Formula, Space group, Method, Result
In5S5Br, #31, r2SCAN, main component V_zz of the EFG tensor at Br -10.9 ×10²¹ V/m²; (V_xx − V_yy)/V_zz at the Br site 0.13; Br NQCC (absolute value) 81.2 MHz; max. NQR freq. (Br) 40.7 MHz
Sr2Ca3Si7, P-62m, r2SCAN, main component V_zz of the EFG tensor at Sr -2.85 ×10²¹ V/m²; (V_xx − V_yy)/V_zz at the Sr site 0.00; Sr NQCC (absolute value) 21.0 MHz; max. NQR freq. (Sr) 3.50 MHz; main component V_zz of the EFG tensor at Ca -0.45 ×10²¹ V/m²; (V_xx − V_yy)/V_zz at the Ca site 0.70
RhNi4Fe, #191, r2SCAN, main component V_zz of the EFG tensor at Rh -0.34 ×10²¹ V/m²; (V_xx − V_yy)/V_zz at the Rh site 0.00
ZrGaF5, #15, r2SCAN, main component V_zz of the EFG tensor at Ga -3.95 ×10²¹ V/m²; (V_xx − V_yy)/V_zz at the Ga site 0.35; Ga NQCC (absolute value) 16.3 MHz; max. NQR freq. (Ga) 8.33 MHz; main component V_zz of the EFG tensor at Zr 13.9 ×10²¹ V/m²; (V_xx − V_yy)/V_zz at the Zr site 0.58
Sr3Al3TaSi2O14, P321, r2SCAN, main component V_zz of the EFG tensor at Si -2.38 ×10²¹ V/m²; (V_xx − V_yy)/V_zz at the Si site 0.00
SrMgNiGe2, I-4m2, r2SCAN, main component V_zz of the EFG tensor at Sr 1.37 ×10²¹ V/m²; (V_xx − V_yy)/V_zz at the Sr site 0.00; Sr NQCC (absolute value) 10.1 MHz; max. NQR freq. (Sr) 1.68 MHz; main component V_zz of the EFG tensor at Mg -0.20 ×10²¹ V/m²; (V_xx − V_yy)/V_zz at the Mg site 0.00
PdCeNaSe3, #11, r2SCAN+rVV10, main component V_zz of the EFG tensor at Na 0.34 ×10²¹ V/m²; (V_xx − V_yy)/V_zz at the Na site 0.24; Na NQCC (absolute value) 0.845 MHz; max. NQR freq. (Na) 0.426 MHz
Zr2TeSe2, #15, r2SCAN, main component V_zz of the EFG tensor at Zr -2.26 ×10²¹ V/m²; (V_xx − V_yy)/V_zz at the Zr site 0.75; Zr NQCC (absolute value) 9.60 MHz; max. NQR freq. (Zr) 2.65 MHz; main component V_zz of the EFG tensor at Te 5.40 ×10²¹ V/m²; (V_xx − V_yy)/V_zz at the Te site 0.28
Y4SnC2Bi, P-6m2, r2SCAN, main component V_zz of the EFG tensor at Sn -42.6 ×10²¹ V/m²; (V_xx − V_yy)/V_zz at the Sn site 0.00; main component V_zz of the EFG tensor at C 0.47 ×10²¹ V/m²; (V_xx − V_yy)/V_zz at the C site 0.00; main component V_zz of the EFG tensor at Bi -82.8 ×10²¹ V/m²; (V_xx − V_yy)/V_zz at the Bi site 0.00
K3Tl3ZrO8, R-3m, r2SCAN, main component V_zz of the EFG tensor at Zr 5.82 ×10²¹ V/m²; (V_xx − V_yy)/V_zz at the Zr site 0.00; Zr NQCC (absolute value) 24.8 MHz; max. NQR freq. (Zr) 7.43 MHz
TcMnCa2N4, #59, r2SCAN, main component V_zz of the EFG tensor at Ca -2.62 ×10²¹ V/m²; (V_xx − V_yy)/V_zz at the Ca site 0.25; Ca NQCC (absolute value) 2.58 MHz; max. NQR freq. (Ca) 0.549 MHz; main component V_zz of the EFG tensor at Mn -1.92 ×10²¹ V/m²; (V_xx − V_yy)/V_zz at the Mn site 0.20
Au7Sr2Sb, #115, r2SCAN, main component V_zz of the EFG tensor at Sr 4.27 ×10²¹ V/m²; (V_xx − V_yy)/V_zz at the Sr site 0.02; Sr NQCC (absolute value) 31.5 MHz; max. NQR freq. (Sr) 5.25 MHz; main component V_zz of the EFG tensor at Sb -16.2 ×10²¹ V/m²; (V_xx − V_yy)/V_zz at the Sb site 0.00
CaCoSn2, Cmcm, r2SCAN, main component V_zz of the EFG tensor at Ca -2.03 ×10²¹ V/m²; (V_xx − V_yy)/V_zz at the Ca site 0.80; Ca NQCC (absolute value) 2.01 MHz; max. NQR freq. (Ca) 0.401 MHz; main component V_zz of the EFG tensor at Co -4.14 ×10²¹ V/m²; (V_xx − V_yy)/V_zz at the Co site 0.53
K2SnI4, Cmmm, r2SCAN+rVV10, main component V_zz of the EFG tensor at K -0.66 ×10²¹ V/m²; (V_xx − V_yy)/V_zz at the K site 0.25; K NQCC (absolute value) 0.969 MHz; max. NQR freq. (K) 0.490 MHz; main component V_zz of the EFG tensor at Sn 1.19 ×10²¹ V/m²; (V_xx − V_yy)/V_zz at the Sn site 0.74
InCo2Sc8, #44, r2SCAN, main component V_zz of the EFG tensor at Co 3.65 ×10²¹ V/m²; (V_xx − V_yy)/V_zz at the Co site 0.70; Co NQCC (absolute value) 37.1 MHz; max. NQR freq. (Co) 7.54 MHz; main component V_zz of the EFG tensor at In -6.63 ×10²¹ V/m²; (V_xx − V_yy)/V_zz at the In site 0.73
Ni8ScCa3, #160, r2SCAN, main component V_zz of the EFG tensor at Sc -0.04 ×10²¹ V/m²; (V_xx − V_yy)/V_zz at the Sc site 0.00; Sc NQCC (absolute value) 0.236 MHz; max. NQR freq. (Sc) 0.050 MHz
C22H27Cl2NPb, #5, r2SCAN+rVV10, main component V_zz of the EFG tensor at Cl 8.38 ×10²¹ V/m²; (V_xx − V_yy)/V_zz at the Cl site 0.15; Cl NQCC (absolute value) 16.6 MHz; max. NQR freq. (Cl) 8.31 MHz
GaCdAsS, #160, r2SCAN, main component V_zz of the EFG tensor at As -4.66 ×10²¹ V/m²; (V_xx − V_yy)/V_zz at the As site 0.00; As NQCC (absolute value) 35.0 MHz; max. NQR freq. (As) 17.5 MHz; main component V_zz of the EFG tensor at S 4.64 ×10²¹ V/m²; (V_xx − V_yy)/V_zz at the S site 0.00
PtY6Se2S3, #12, r2SCAN, main component V_zz of the EFG tensor at Se 2.51 ×10²¹ V/m²; (V_xx − V_yy)/V_zz at the Se site 0.26
Ti6NbBi, Amm2, r2SCAN, main component V_zz of the EFG tensor at Nb -5.75 ×10²¹ V/m²; (V_xx − V_yy)/V_zz at the Nb site 0.68; Nb NQCC (absolute value) 44.5 MHz; max. NQR freq. (Nb) 7.13 MHz; main component V_zz of the EFG tensor at Bi -10.4 ×10²¹ V/m²; (V_xx − V_yy)/V_zz at the Bi site 0.40
Y2IrSn, P4/mmm, r2SCAN, main component V_zz of the EFG tensor at Y -0.95 ×10²¹ V/m²; (V_xx − V_yy)/V_zz at the Y site 0.00; main component V_zz of the EFG tensor at Sn -18.5 ×10²¹ V/m²; (V_xx − V_yy)/V_zz at the Sn site 0.00
AgCrTi2, #123, r2SCAN, main component V_zz of the EFG tensor at Ti 0.56 ×10²¹ V/m²; (V_xx − V_yy)/V_zz at the Ti site 0.00; Ti NQCC (absolute value) 3.36 MHz; max. NQR freq. (Ti) 0.720 MHz; main component V_zz of the EFG tensor at Cr 2.06 ×10²¹ V/m²; (V_xx − V_yy)/V_zz at the Cr site 0.00
CrZnO3, #15, r2SCAN+U, main component V_zz of the EFG tensor at Zn -1.88 ×10²¹ V/m²; (V_xx − V_yy)/V_zz at the Zn site 0.20; Zn NQCC (absolute value) 5.54 MHz; max. NQR freq. (Zn) 1.65 MHz
PdLa3Ge3, #12, r2SCAN, main component V_zz of the EFG tensor at Pd 16.6 ×10²¹ V/m²; (V_xx − V_yy)/V_zz at the Pd site 0.10; Pd NQCC (absolute value) 265 MHz; max. NQR freq. (Pd) 79.3 MHz
Ca(ClO4)2·4H2O, #2, r2SCAN+rVV10, main component V_zz of the EFG tensor at Ca -3.15 ×10²¹ V/m²; (V_xx − V_yy)/V_zz at the Ca site 0.58; Ca NQCC (absolute value) 3.10 MHz; max. NQR freq. (Ca) 0.642 MHz
PaMnSr2S6, #14, r2SCAN, main component V_zz of the EFG tensor at Sr -2.53 ×10²¹ V/m²; (V_xx − V_yy)/V_zz at the Sr site 0.34; Sr NQCC (absolute value) 18.6 MHz; max. NQR freq. (Sr) 3.07 MHz; main component V_zz of the EFG tensor at Mn -2.49 ×10²¹ V/m²; (V_xx − V_yy)/V_zz at the Mn site 0.33
ZnAgRhLa2, #11, r2SCAN, main component V_zz of the EFG tensor at Rh -15.4 ×10²¹ V/m²; (V_xx − V_yy)/V_zz at the Rh site 0.38; main component V_zz of the EFG tensor at Ag 6.61 ×10²¹ V/m²; (V_xx − V_yy)/V_zz at the Ag site 0.70; main component V_zz of the EFG tensor at Zn -5.22 ×10²¹ V/m²; (V_xx − V_yy)/V_zz at the Zn site 0.05
Sr8As5Br, #82, r2SCAN+rVV10, main component V_zz of the EFG tensor at Br 0.88 ×10²¹ V/m²; (V_xx − V_yy)/V_zz at the Br site 0.00; Br NQCC (absolute value) 6.59 MHz; max. NQR freq. (Br) 3.30 MHz
Mn2NaK3Cl9, #164, r2SCAN+U+rVV10, main component V_zz of the EFG tensor at Na -0.19 ×10²¹ V/m²; (V_xx − V_yy)/V_zz at the Na site 0.00; Na NQCC (absolute value) 0.486 MHz; max. NQR freq. (Na) 0.243 MHz; main component V_zz of the EFG tensor at Mn 0.54 ×10²¹ V/m²; (V_xx − V_yy)/V_zz at the Mn site 0.00
C8H12Cl2N6O4, #15, r2SCAN+rVV10, main component V_zz of the EFG tensor at Cl 33.6 ×10²¹ V/m²; (V_xx − V_yy)/V_zz at the Cl site 0.11; Cl NQCC (absolute value) 66.4 MHz; max. NQR freq. (Cl) 33.3 MHz
Sn2Mg6Ge, #164, r2SCAN, main component V_zz of the EFG tensor at Sn 2.47 ×10²¹ V/m²; (V_xx − V_yy)/V_zz at the Sn site 0.00; main component V_zz of the EFG tensor at Ge -3.61 ×10²¹ V/m²; (V_xx − V_yy)/V_zz at the Ge site 0.00; Ge NQCC (absolute value) 17.1 MHz; max. NQR freq. (Ge) 2.85 MHz
Pr5Ge3C, P63/mcm, r2SCAN, main component V_zz of the EFG tensor at Ge 10.0 ×10²¹ V/m²; (V_xx − V_yy)/V_zz at the Ge site 0.11; Ge NQCC (absolute value) 47.5 MHz; max. NQR freq. (Ge) 7.90 MHz; main component V_zz of the EFG tensor at C -1.26 ×10²¹ V/m²; (V_xx − V_yy)/V_zz at the C site 0.00